Simulation summary

Within r²SCAN, the (011̄8) surface of Al1 B4 Mg2 O1 in R3̄m, No. 166 is found to have an electron work function of 3.29 eV.

Within HSE, the (100) surface of La4Ag3Sn in I4/mmm (13.5 Å film) is found to have an electron work function of 3.11 eV.

Within r²SCAN, the (112̄1) surface of Ag1 Gd1 Ge1 in P6̄2m, No. 189 (terminated by AgGe over Gd) is found to have an electron work function of 3.78 eV.

The (312̄) surface of Hf1 N5 Y4 in C2/m, No. 12 was studied in r²SCAN, where its electron work function equals 1.79 eV.